DFT-PBEsol gives BaZrPb2O7 (Imma, orthorhombic) a unit cell volume (44 atoms) of 637.8 Å³.